DFT results

G₀W₀@r2SCAN, with spin-orbit coupling where it matters, averaged at 300 K, over all directions run on InAlSb2 (space group P-4m2), start: r²SCAN, carriers: electrons finished: mean effective mass of conduction electrons from one-shot GW = 0.10 m_e